Simulation summary

HSE06 + SOC gives CB electrons in As4CdGe2Zn (space group #82) a Seebeck coefficient (1e+18 cm⁻³ doping, 300 K) of -134 μV/K and a Seebeck coefficient (1e+19 cm⁻³ doping, 300 K) of -42 μV/K.
r²SCAN + SOC gives holes in weberite-type Na2O7Te2 (remark: The holes are so heavy that they may hop rather than move in bands, which the calculation assumes) a Seebeck coefficient (1e+18 cm⁻³ doping, 300 K) of 752 μV/K, a Seebeck coefficient (1e+19 cm⁻³ doping, 300 K) of 554 μV/K, a Seebeck coefficient (1e+20 cm⁻³ doping, 300 K) of 355 μV/K and a Seebeck coefficient (1e+21 cm⁻³ doping, 300 K) of 153 μV/K.